crystal  symmetry  theory  result
Ti₂Sc₂O₇  C2/m, monoclinic  r2SCAN+U+rVV10  volume 13.0 Å³ per atom
FeNi₂Se₆  C2/m, monoclinic  r2SCAN+rVV10  mean Bader basin volume (Ni) 10.4 Å³; mean Bader basin volume (Fe) 10.3 Å³; mean Bader basin volume (Se) 22.6 Å³